Calculated properties

MnCoAl2 in I4/mmm, double counting: fixed, bands: pbesol, kelvin: 600; PBEsol+DMFT at 600 K with a fixed double counting, paramagnetic; band gap of the paramagnetic state from DMFT 0.0 eV; largest screened local moment along one axis from paramagnetic DMFT 2.36 Bohr magnetons; maximum DMFT instantaneous local moment √⟨m_z²⟩ 2.77 Bohr magnetons
hexagonal Pr8CoGa3 in P63mc; r2SCAN; density of states at the Fermi level 0.28 per eV per atom
monoclinic HfSn2Se6 in C2/m; HSE12; computed smallest valence-to-conduction band gap at the same k-point 1.378 eV
rhombohedral Ba3FeRhO6 in R-3c, for T = 600 K; r2SCAN+U; percentage ratio of third-order to harmonic forces under classical thermal sampling 22; four-phonon percentage of the total scattering rate of heat-carrying phonons 9; coherence contribution to lattice thermal conductivity in percent 21
rhombohedral Fr2AmTe3O12 in R-3m; r2SCAN shifted to the HSE06 gap; refractive index extrapolated to infinite wavelength 1.89; optical permittivity ε_opt 3.58; index of refraction n for 589 nm light 1.94; static electronic birefringence 0.082; Δn at 589 nm 0.104; Abbe number V_d 25
ScAlTeO6 in P-31c, O vacancy; r2SCAN with HSE06 band edges (remark: further charges may be stable); N_unpaired (q = +2) 0.00; N_unpaired (q = +1) 1; N_unpaired (q = 0) 0.00
tetragonal CaCuZn2Se4 in I-42m, uniaxially strained by -1.2% along [110]; vdW-DF-C09 (remark: doubtful: the average over energy may be far from the value at the Fermi level itself, and can even change the other way); DOS near E_F (about ±0.2 eV) 0.961 states/eV per atom
Ti3NbCN3 in Amm2; PET-OMat-S (machine-learned potential) (remark: without LO-TO splitting); highest Γ-point phonon frequency 676 1/cm
tetragonal V5Mn2Zn3 in P4/mmm; r2SCAN; net spin moment 0.0 μB per atom
KEuPSe4 in P21/m; BLYP; spin moment at the Eu site 6.80 Bohr magnetons
AuSbOSe in P21; r2SCAN; Au 5d PDOS per atom integrated over occupied states 9.6; occupied Au 5d band centre relative to the VBM -2.91 eV; Sb 5s PDOS per atom integrated over occupied states 1.7; occupied Sb 5s band centre relative to the VBM -7.60 eV; Sb 5p PDOS per atom integrated over occupied states 1.8; occupied Sb 5p band centre relative to the VBM -4.00 eV
orthorhombic BaEr2NiO5 in Immm; r2SCAN+U; electron effective mass 0.75 m₀